Calculations on silver cobalt nickel fluoride (AgCo$_{2}$NiF$_{8}$) (Cmmm) with LDA+U (remark: not the ground state) yield a total spin moment of 9.0 μB per formula unit.
With r2SCAN+rVV10, we obtain for platinum rhodium selenide (PtRh$_{2}$Se$_{5}$) (P2$_{1}$/c) a total spin moment of 0.00 μB per formula unit.
With GGA-PBEsol, we obtain for SrFeNC2 (P4/mmm) (remark: another spin order may be lower) a total spin moment of 0.82 μB per formula unit.
Calculations on tin molybdenum selenide (SnMoSe$_{5}$) (P1) with r2SCAN+rVV10 yield a total spin moment of 0.00 μB per formula unit.
With r²SCAN, we obtain for C$_{2}$Ca$_{2}$Te (C2/m) a total spin moment of 0.00 μB per formula unit.
Calculations on zirconium boride (Zr$_{2}$B) (P-3m1) with GGA-PBEsol yield a total spin moment of 0.00 μB per formula unit.
Calculations on Cd2SiO4 (Fddd) with r²SCAN yield a total spin moment of 0.00 μB per formula unit.
Calculations on potassium bismuth vanadium oxide (KBiV$_{2}$O$_{7}$) (Pmc2$_{1}$) with r²SCAN yield a total spin moment of 0.00 μB per formula unit.
With r²SCAN, we obtain for intermetallic Ca$_{2}$Pd$_{2}$Zn (Immm) a total spin moment of 0.00 μB per formula unit.
With r²SCAN, we obtain for BaSb2O6 (P-31m) a total spin moment of 0.00 μB per formula unit.
With r2SCAN+rVV10, we obtain for intermetallic MgBi$_{2}$ (Pnnm) a total spin moment of 0.00 μB per formula unit.
Calculations on intermetallic EuAg$_{5}$In (Pnma) with r²SCAN yield a total spin moment of 0.00 μB per formula unit.
With r²SCAN, we obtain for Ce3CuS6 (Cmc21) a total spin moment of 0.00 μB per formula unit.
With PBEsol+SOC, we obtain for intermetallic WCo$_{5}$ (P-62m) a total spin moment of 3.71 μB per formula unit.
Calculations on intermetallic MnPdZn (P4/mmm) with r²SCAN yield a total spin moment of 0.00 μB per formula unit.
With HSE, we obtain for GeO$_{5}$Tm$_{2}$ (C2/c) (remark: 4f moments left out) a total spin moment of 0.00 μB per formula unit.